At the LDA level, rhombohedral Al<sub>4</sub>C<sub>3</sub> shows a cell volume (hexagonal axes) of 232.1 Å³ and a number of atoms in the cell of 21.